First-principles data

Formula & Space group & Functional & Remark & Result \\
\hline
Ti3Rh & Fm-3m & LAK & not the ground state; doubtful: the cells may be in different spin or electronic states, so their differences needn't come from the stated change & unit cell volume (16 atoms) 264.7 Å³ \\
In₃TeCl₇ & Cm, No. 8 & r2SCAN+rVV10 & - & volume of the unit cell (22 atoms) 619.1 Å³ \\
half-Heusler YNiBi & - & PBE & - & unit-cell volume (Z = 4) 272.5 Å³ \\
RbMg₃ZnPAs₂ & Pmm2, No. 25 & PET-OMAD-S (machine-learned potential) & - & volume of the conventional unit cell 189.5 Å³; number of formula units Z 1 \\
Ba₁₀V₆O₂₅ & P-6, No. 174 & r²SCAN & - & conventional cell volume 749.1 Å³; number of atoms in the cell 41; volume per atom 18.27 Å³ \\
Mo₂BC (molybdenum borocarbide) & Cmcm, No. 63 & r²SCAN & - & cell volume (16 atoms) 165.4 Å³ \\
B₂NP & Amm2, No. 38 & r2SCAN+rVV10 & - & cell volume (Z = 2) 84.43 Å³ \\
WCoCu & Imm2, No. 44 & HSE06 & - & unit cell volume 73.80 Å³; number of formula units Z 2 \\
AsTe₂ & P-3m1, No. 164 & r²SCAN & - & unit cell volume 83.89 Å³; number of formula units Z 1 \\
ZrGeO4 & P4/mmm & r²SCAN & - & conventional cell volume (6 atoms) 60.56 Å³; volume per atom 10.09 Å³ \\
GaAl₂P₂As & P3m1, No. 156 & PET-OMAD-S (machine-learned potential) & - & unit-cell volume 126.9 Å³; number of formula units Z 1; volume per atom 21.15 Å³ \\
KAg₃F₆ & Cmmm, No. 65 & r²SCAN & - & conventional cell volume (20 atoms) 327.8 Å³; volume per atom 16.39 Å³ \\
CoIr₂Si₆ & I4/mmm, No. 139 & PBEsol & - & cell volume 257.7 Å³; number of formula units Z 2 \\
CeYRh₄ & F-43m, No. 216 & r²SCAN & - & volume of the unit cell 424.3 Å³; number of formula units Z 4 \\
Ru₃P₄ & I4₁22, No. 98 & r2SCAN+rVV10 & - & volume of the unit cell (28 atoms) 400.4 Å³; volume per atom 14.30 Å³ \\
Y7ScO4 & C2 & PBEsol & - & unit cell volume (Z = 2) 453.4 Å³ \\